Computed values

trigonal AgTa₂S₄ (space group P-3m1) was studied in r2SCAN+rVV10, where its nearest neighbours (Ta–S) equals 2.45 Å and its nearest neighbours (Ag–S) equals 2.77 Å. Within r2SCAN+U, tetragonal ZnPaMo₂O₈ (space group I-4) is found to have a nearest neighbours (Mo–O) of 1.89 Å, a nearest neighbours (Pa–O) of 2.18 Å and a nearest neighbours (Zn–O) of 2.21 Å. tetragonal Ba₂Au₂Al₆Ge₃ (space group I4mm) was studied in r2SCAN, where its nearest neighbours (Au–Al) equals 2.58 Å, its nearest neighbours (Al–Ge) equals 2.59 Å and its nearest neighbours (Ba–Ge) equals 3.34 Å. monoclinic Li₂ZrF₆ (lithium hexafluorozirconate) (space group P2₁/c) was studied in r2SCAN, where its nearest neighbours (Li–F) equals 1.89 Å and its nearest neighbours (Zr–F) equals 2.02 Å. orthorhombic Mg₂MnB₆ (space group Pbam) was studied in r2SCAN, where its nearest neighbours (B–B) equals 1.71 Å, its nearest neighbours (Mn–B) equals 2.20 Å and its nearest neighbours (Mg–B) equals 2.40 Å. orthorhombic Nb₁₃Au₃ (space group Amm2) was studied in r2SCAN, where its nearest neighbours (Nb–Nb) equals 2.76 Å and its nearest neighbours (Nb–Au) equals 2.77 Å. Within r2SCAN, orthorhombic CsCaCuF₆ (space group Imma) is found to have a nearest neighbours (Cu–F) of 1.88 Å, a nearest neighbours (Ca–F) of 2.20 Å and a nearest neighbours (Cs–F) of 3.01 Å. Within r2SCAN, tetragonal CuFe₂InSe₄ (space group I-42m) is found to have a nearest neighbours (Cu–Se) of 2.41 Å, a nearest neighbours (Fe–Se) of 2.45 Å and a nearest neighbours (In–Se) of 2.61 Å.